Computed values

[HSE06 hybrid DFT] tetragonal AuMoZn (P4mm): heat of formation = 0.2 eV per atom
[r2SCAN+U+rVV10] wurtzite cobalt(II) oxide: heat of formation = -1.2 eV per atom; vs measured: CoO (cubic, Fm-3m): formation enthalpy = -239.3 kJ/mol (298 K)
[r2SCAN+U] monoclinic BaCu2F6 (C2/m): heat of formation = -2.6 eV per atom
[DFT-LDA] tetragonal CuRhSi2Ti (I-4m2) (remark: doubtful: it includes the strain energy of another functional's geometry): heat of formation = -0.6 eV per atom
[r2SCAN meta-GGA] rhombohedral O45S8Ta8 (R-3): heat of formation = -2.1 eV per atom
[AM05] rhombohedral As2BaLi4 (R-3m): heat of formation = -0.9 eV per atom
[r2SCAN meta-GGA] orthorhombic MoN4SrZn2 (Pmn2_1): heat of formation = -0.6 eV per atom
[MACE-MPA-0 (machine-learned potential)] hexagonal CCo3CuLu (P6/mmm): heat of formation = -0.2 eV per atom
[r2SCAN+rVV10] monoclinic C3H10NI (P2_1/m): heat of formation = -0.2 eV per atom
[DFT (PBEsol)] orthorhombic Ge2Ru4Si2TiZr2 (Immm): heat of formation = -0.7 eV per atom
[r2SCAN meta-GGA] monoclinic Ba2Pt2Sr (C2/m): heat of formation = -0.7 eV per atom
[r2SCAN meta-GGA] tetragonal GeOSc (P4/nmm): heat of formation = -2.3 eV per atom